Calculated properties

compound, space group, method, remark, result
CrCu3, Pm-3m, PET-OMat-S (machine-learned potential), -, unit cell volume 50.86 Å³; number of formula units Z 1
AgCl3Li2, C2/m, SevenNet-0+D3(BJ) (machine-learned potential), -, unit cell volume (24 atoms) 430.7 Å³
B3NP2, Imm2, DFT (PBEsol), -, unit cell volume 114.2 Å³; number of formula units Z 2; volume per atom 9.514 Å³
CuHfSn, P6_3/mmc, DFT (LDA), -, unit cell volume (6 atoms) 103.9 Å³
Ag4BaS4Sr, C2/m, DFT (LDA), -, unit cell volume 431.6 Å³; number of formula units Z 2
Ba2ZnPb, Fm-3m, HSE12+SOC, -, unit cell volume (Z = 4) 600.5 Å³
BiSi3, Im-3m, DFT (PBEsol), -, unit cell volume 163.2 Å³; number of formula units Z 2; volume per atom 20.39 Å³
Hf2Ir3Y, P4/mmm, DFT (r2SCAN), -, unit cell volume 110.1 Å³; number of formula units Z 1
Br6MgV2, C2/m, rVV10, not the ground state, unit cell volume (18 atoms) 469.8 Å³
B6NbZr2, R-3m, DFT (r2SCAN), -, "unit cell volume (hexagonal axes, 27 atoms) 267.5 Å³"
KRbTe, F-43m, PET-OMAD-S (machine-learned potential), -, unit cell volume (Z = 4) 566.9 Å³
Cd2MgO3, Cm, DFT (r2SCAN), -, unit cell volume 176.9 Å³; number of formula units Z 2
zirconia (ZrO2), Pca2_1, DFT (r2SCAN), -, unit cell volume (Z = 4) 136.7 Å³
WNi4, I4/m, DFT (PBEsol), -, unit cell volume (Z = 2) 112.7 Å³
Al2Ga2PSb3, Fmm2, MS2, -, unit cell volume 848.7 Å³; number of formula units Z 4
AlCuInTe4, C222_1, r²SCAN+rVV10, -, unit cell volume 3530 Å³; number of atoms in the cell 112